First-principles data

- monoclinic Ca2Zn3In (Cm, no. 8): DFT (r2SCAN) maximum ρλ over the transport axes 25.3 ×10⁻¹⁶ Ω m²
- trigonal Sr3Fe2GaO9 (P-3m1, no. 164): r2SCAN+U maximum ρλ over the transport axes 56.4 ×10⁻¹⁶ Ω m², current spin polarisation P 78 %
- Mg2Pt2Ga (C2/c): DFT (r2SCAN) maximum ρλ over the transport axes 36.0 ×10⁻¹⁶ Ω m²
- tetragonal Ca2Ag3GaAl4 (P-4m2, no. 115): DFT (r2SCAN) maximum ρλ over the transport axes 18.3 ×10⁻¹⁶ Ω m²
- tetragonal MgTiRh (P4/nmm, no. 129): DFT (r2SCAN) maximum ρλ over the transport axes 32.5 ×10⁻¹⁶ Ω m²
- tetragonal Fe3Ge (I4/mmm, no. 139): DFT (r2SCAN) maximum ρλ over the transport axes 9.05 ×10⁻¹⁶ Ω m², current spin polarisation P 67 %
- Zn2InGa9 (I41/amd): DFT (r2SCAN) maximum ρλ over the transport axes 14.5 ×10⁻¹⁶ Ω m²
- trigonal Ba14Rh3Ag6 (P3m1, no. 156): DFT (r2SCAN) maximum ρλ over the transport axes 80.7 ×10⁻¹⁶ Ω m²
- orthorhombic Sr4AlSn3 (Pmm2, no. 25): DFT (r2SCAN) maximum ρλ over the transport axes 473 ×10⁻¹⁶ Ω m²
- Sr3LaPt2 (C2/m): DFT (r2SCAN) maximum ρλ over the transport axes 44.2 ×10⁻¹⁶ Ω m²
- trigonal MgRhTeO6 (P-31c, no. 163): DFT (r2SCAN) maximum ρλ over the transport axes 86.1 ×10⁻¹⁶ Ω m², current spin polarisation P -100 %
- CsAu3Si (C2/m): DFT (r2SCAN) maximum ρλ over the transport axes 107 ×10⁻¹⁶ Ω m²
- orthorhombic Sr3Pd2Zn3 (Cmcm, no. 63): DFT (r2SCAN) maximum ρλ over the transport axes 34.8 ×10⁻¹⁶ Ω m²
- orthorhombic SrFePdAl5 (Imm2, no. 44): DFT (r2SCAN) maximum ρλ over the transport axes 30.0 ×10⁻¹⁶ Ω m², current spin polarisation P 49 %
- Ta3VRu2 (P4/mmm): DFT (r2SCAN) maximum ρλ over the transport axes 29.7 ×10⁻¹⁶ Ω m²
- ScCo6Ge6 (Imm2): DFT (r2SCAN) maximum ρλ over the transport axes 67.6 ×10⁻¹⁶ Ω m²
- monoclinic Zr3Zn4Al2 (C2/m, no. 12): DFT (r2SCAN) maximum ρλ over the transport axes 26.3 ×10⁻¹⁶ Ω m²
- hexagonal SrRh6SiP3 (P-6m2, no. 187): DFT (r2SCAN) maximum ρλ over the transport axes 20.7 ×10⁻¹⁶ Ω m²
- tetragonal LaNiPdSnAs (P4/nmm, no. 129): DFT (r2SCAN) maximum ρλ over the transport axes 72.7 ×10⁻¹⁶ Ω m²
- orthorhombic ScHfPd4Si2 (Amm2, no. 38): DFT (r2SCAN) maximum ρλ over the transport axes 50.9 ×10⁻¹⁶ Ω m²
- Sc2Pd6B (R-3m): DFT (r2SCAN) maximum ρλ over the transport axes 28.5 ×10⁻¹⁶ Ω m²
- ZrTa2C3 (Immm): DFT (r2SCAN) maximum ρλ over the transport axes 10.6 ×10⁻¹⁶ Ω m²
- trigonal ordered Hf0.5Ti0.5Fe2 (P-3m1, no. 164): DFT (r2SCAN) maximum ρλ over the transport axes 22.5 ×10⁻¹⁶ Ω m², current spin polarisation P 22 %
- TiZnAl (Imma): DFT (r2SCAN) maximum ρλ over the transport axes 24.6 ×10⁻¹⁶ Ω m²